- hexagonal HfMn6Sn6 in No. 191: r²SCAN energy above hull 13 meV/atom, cohesive energy 3.58 eV/atom, states at Fermi level 0.77 per eV per atom, unenhanced Sommerfeld coefficient 23.5 mJ/(mol K²), density 8.34 g/cm³, formation energy with spin-orbit coupling -0.093 eV/atom
- monoclinic La4CoZn2 in No. 11: r²SCAN energy above hull 67 meV/atom, cohesive energy 3.49 eV/atom, states at Fermi level 0.83 per eV per atom, unenhanced Sommerfeld coefficient 13.65 mJ/(mol K²), density 6.45 g/cm³
- orthorhombic Pd2ZrGa in No. 59: r²SCAN energy above hull 37 meV/atom, cohesive energy 4.94 eV/atom, states at Fermi level 0.64 per eV per atom, unenhanced Sommerfeld coefficient 6.08 mJ/(mol K²), density 9.51 g/cm³
- Hf3C2Sb in P63/mmc: r²SCAN energy above hull 4 meV/atom, cohesive energy 7.07 eV/atom, states at Fermi level 0.32 per eV per atom, unenhanced Sommerfeld coefficient 4.56 mJ/(mol K²), density 12.04 g/cm³, formation energy with spin-orbit coupling -0.928 eV/atom
- orthorhombic NiRuRh2 in No. 47: r²SCAN energy above hull 48 meV/atom, cohesive energy 5.41 eV/atom, states at Fermi level 1.05 per eV per atom, unenhanced Sommerfeld coefficient 9.88 mJ/(mol K²), density 11.73 g/cm³
- Sc3NiIr2Al3 in P-62m: r²SCAN energy above hull 64 meV/atom, cohesive energy 5.52 eV/atom, states at Fermi level 0.58 per eV per atom, unenhanced Sommerfeld coefficient 12.42 mJ/(mol K²), density 7.37 g/cm³, formation energy with spin-orbit coupling -0.876 eV/atom
- Y2TiRh4As3 in P-4m2: r²SCAN energy above hull 103 meV/atom, cohesive energy 5.38 eV/atom, states at Fermi level 0.58 per eV per atom, unenhanced Sommerfeld coefficient 13.7 mJ/(mol K²), density 8.17 g/cm³
- monoclinic Sr2AuGaP in No. 11: r2SCAN+rVV10 energy above hull 87 meV/atom, cohesive energy 3.73 eV/atom, states at Fermi level 0.34 per eV per atom, unenhanced Sommerfeld coefficient 4.00 mJ/(mol K²), density 5.88 g/cm³, formation energy with spin-orbit coupling -0.884 eV/atom
- tetragonal La5Ag2Al in No. 140: r²SCAN energy above hull 36 meV/atom, cohesive energy 3.85 eV/atom, states at Fermi level 1.04 per eV per atom, unenhanced Sommerfeld coefficient 19.60 mJ/(mol K²), density 6.40 g/cm³
- cubic TiFe4Cu in No. 216: r²SCAN energy above hull 146 meV/atom, cohesive energy 4.50 eV/atom, states at Fermi level 0.84 per eV per atom, unenhanced Sommerfeld coefficient 11.88 mJ/(mol K²), density 7.25 g/cm³
- monoclinic La3Pd2Ag4 in No. 12: r²SCAN energy above hull 39 meV/atom, cohesive energy 3.98 eV/atom, states at Fermi level 0.63 per eV per atom, unenhanced Sommerfeld coefficient 13.32 mJ/(mol K²), density 8.20 g/cm³
- Ca3Pd20Si6 in Fm-3m: r²SCAN energy above hull 0.0 meV/atom, cohesive energy 4.76 eV/atom, states at Fermi level 0.37 per eV per atom, unenhanced Sommerfeld coefficient 24.9 mJ/(mol K²), density 8.79 g/cm³
- Sc4MgPd2Ag in R-3m: r²SCAN energy above hull 52 meV/atom, cohesive energy 4.11 eV/atom, states at Fermi level 0.69 per eV per atom, unenhanced Sommerfeld coefficient 12.96 mJ/(mol K²), density 5.62 g/cm³
- Y5Pd4Pt in P4/mmm: r²SCAN energy above hull 44 meV/atom, cohesive energy 5.24 eV/atom, states at Fermi level 0.54 per eV per atom, unenhanced Sommerfeld coefficient 12.8 mJ/(mol K²), density 8.29 g/cm³, formation energy with spin-orbit coupling -0.960 eV/atom
- tetragonal Cr2MnNi9 in No. 123: r²SCAN energy above hull 24 meV/atom, cohesive energy 4.38 eV/atom, states at Fermi level 1.04 per eV per atom, unenhanced Sommerfeld coefficient 29.3 mJ/(mol K²), density 8.61 g/cm³
- tetragonal Ba2GaAl7 in No. 115: r²SCAN energy above hull 16 meV/atom, cohesive energy 3.51 eV/atom, states at Fermi level 0.22 per eV per atom, unenhanced Sommerfeld coefficient 5.2 mJ/(mol K²), density 3.76 g/cm³
- ScMgCu2 in Fm-3m: r²SCAN energy above hull 10 meV/atom, cohesive energy 3.58 eV/atom, states at Fermi level 0.58 per eV per atom, unenhanced Sommerfeld coefficient 5.44 mJ/(mol K²), density 5.10 g/cm³
- TiV2Pd in P42/mmc: r²SCAN energy above hull 65 meV/atom, cohesive energy 4.75 eV/atom, states at Fermi level 0.90 per eV per atom, unenhanced Sommerfeld coefficient 8.52 mJ/(mol K²), density 7.30 g/cm³
- tetragonal CaCu4P3 in No. 123: r²SCAN energy above hull 0.0 meV/atom, cohesive energy 3.95 eV/atom, states at Fermi level 0.27 per eV per atom, unenhanced Sommerfeld coefficient 5.12 mJ/(mol K²), density 5.48 g/cm³
- Sc3MnRh4 in R-3m: r²SCAN energy above hull 3 meV/atom, cohesive energy 5.58 eV/atom, states at Fermi level 0.24 per eV per atom, unenhanced Sommerfeld coefficient 4.48 mJ/(mol K²), density 7.86 g/cm³
- tetragonal FeVSe2 in No. 115: r2SCAN+rVV10 energy above hull 126 meV/atom, cohesive energy 4.43 eV/atom, states at Fermi level 0.41 per eV per atom, unenhanced Sommerfeld coefficient 3.84 mJ/(mol K²), density 5.32 g/cm³
- trigonal Ti3InCN in No. 164: r²SCAN energy above hull 14 meV/atom, cohesive energy 5.97 eV/atom, states at Fermi level 0.43 per eV per atom, unenhanced Sommerfeld coefficient 6.06 mJ/(mol K²), density 6.04 g/cm³
- orthorhombic PtCu2Al6 in No. 71: r²SCAN energy above hull 0.0 meV/atom, cohesive energy 4.36 eV/atom, states at Fermi level 0.31 per eV per atom, unenhanced Sommerfeld coefficient 6.66 mJ/(mol K²), density 5.50 g/cm³, formation energy with spin-orbit coupling -0.464 eV/atom
- hexagonal NbRuSn in No. 189: r²SCAN energy above hull 101 meV/atom, cohesive energy 5.56 eV/atom, states at Fermi level 0.39 per eV per atom, unenhanced Sommerfeld coefficient 2.73 mJ/(mol K²), density 10.04 g/cm³, formation energy with spin-orbit coupling -0.233 eV/atom
- orthorhombic SrMg2Ir in No. 63: r²SCAN energy above hull 0.0 meV/atom, cohesive energy 3.41 eV/atom, states at Fermi level 0.48 per eV per atom, unenhanced Sommerfeld coefficient 4.52 mJ/(mol K²), density 5.64 g/cm³, formation energy with spin-orbit coupling -0.303 eV/atom
- Sc2Ru12Si7 in P-6: r²SCAN energy above hull 93 meV/atom, cohesive energy 6.10 eV/atom, states at Fermi level 0.92 per eV per atom, unenhanced Sommerfeld coefficient 45.6 mJ/(mol K²), density 8.26 g/cm³
- hexagonal HoMn2 in No. 194: r²SCAN energy above hull 11 meV/atom, states at Fermi level 0.77 per eV per atom, unenhanced Sommerfeld coefficient 5.40 mJ/(mol K²), density 7.73 g/cm³, net moment without 4f moments 0.00 μB per formula unit
- tetragonal Sr2Pt3Zn4Sn in No. 115: r²SCAN energy above hull 59 meV/atom, cohesive energy 3.64 eV/atom, states at Fermi level 0.30 per eV per atom, unenhanced Sommerfeld coefficient 7.1 mJ/(mol K²), density 9.34 g/cm³, formation energy with spin-orbit coupling -0.637 eV/atom
- monoclinic Sc5PSe5 in No. 12: r²SCAN energy above hull 4 meV/atom, cohesive energy 5.21 eV/atom, states at Fermi level 0.34 per eV per atom, unenhanced Sommerfeld coefficient 8.9 mJ/(mol K²), density 4.56 g/cm³
- tetragonal La2Pt4GeSi3 in No. 115: r²SCAN energy above hull 7 meV/atom, cohesive energy 5.99 eV/atom, states at Fermi level 0.48 per eV per atom, unenhanced Sommerfeld coefficient 11.2 mJ/(mol K²), density 10.87 g/cm³, formation energy with spin-orbit coupling -1.133 eV/atom
- rhombohedral Ca2NiIr in No. 160: r2SCAN+rVV10 energy above hull 96 meV/atom, cohesive energy 4.45 eV/atom, states at Fermi level 0.90 per eV per atom, unenhanced Sommerfeld coefficient 8.48 mJ/(mol K²), density 5.19 g/cm³, formation energy with spin-orbit coupling -0.208 eV/atom
- orthorhombic Y2CrRuO7 in No. 74: r2SCAN+U energy above hull 0.0 meV/atom, states at Fermi level 0.16 per eV per atom, unenhanced Sommerfeld coefficient 4.3 mJ/(mol K²), density 5.73 g/cm³